First-principles data

With mBEEF, we obtain for HfGeO4 [I-4m2] a volume of the unit cell (Z = 2) of 145.4 Å³.
With vdW-DF2, we obtain for Na3Ag3Sb2 [R-3m] a volume of the unit cell (hexagonal axes, 24 atoms) of 681.4 Å³ and a volume per atom of 28.39 Å³.
With SevenNet-l3i5 (machine-learned potential), we obtain for hcp Co [P6_3/mmc] a volume of the unit cell (2 atoms) of 21.62 Å³ and a volume per atom of 10.81 Å³.
With DFT-r2SCAN, we obtain for TiSiO4 [I-4] a volume of the unit cell (Z = 2) of 246.3 Å³.